{"compound": "europium bromide EuBr2", "space_group": "P4/n", "system": "at 300 K", "method": "r2SCAN+rVV10", "lattice thermal conductivity (a) [W/(m K)]": 0.57, "lattice thermal conductivity (b) [W/(m K)]": 0.57, "lattice thermal conductivity (c) [W/(m K)]": 0.50}
{"compound": "yttrium manganese aluminum oxide YMnAlO5", "space_group": "Pbam", "system": "at 600 K", "method": "r2SCAN+U", "lattice thermal conductivity [W/(m K)]": 7.1, "isotopically pure lattice thermal conductivity [W/(m K)]": 7.1, "lattice thermal conductivity in 100 nm grains [W/(m K)]": 5.2, "lattice thermal diffusivity [mm²/s]": 2.0, "isochoric heat capacity [MJ/(m³ K)]": 3.56, "heat capacity weighted anharmonic linewidth percent of frequency": 2.2}
{"compound": "nickel palladium silicide NiPd3Si4", "space_group": "P2_1/m", "system": "at 600 K", "method": "r2SCAN", "remark": "metallic, and in good metals electrons carry most of the heat; by r2SCAN, their part is 44 W/(m K) at 300 K; the lattice part leaves out scattering by electrons, so may be too high", "lattice thermal conductivity (a) [W/(m K)]": 2.7, "lattice thermal conductivity (b) [W/(m K)]": 2.3, "lattice thermal conductivity (c) [W/(m K)]": 2.3}
{"compound": "sodium samarium selenide NaSmSe2", "space_group": "R-3m", "system": "at 300 K", "method": "r2SCAN+rVV10", "lattice thermal conductivity [W/(m K)]": 3.6, "isotopically pure lattice thermal conductivity [W/(m K)]": 3.7, "lattice thermal conductivity in 100 nm grains [W/(m K)]": 2.8, "lattice thermal diffusivity [mm²/s]": 2.3, "isochoric heat capacity [MJ/(m³ K)]": 1.53, "heat capacity weighted anharmonic linewidth percent of frequency": 1.7}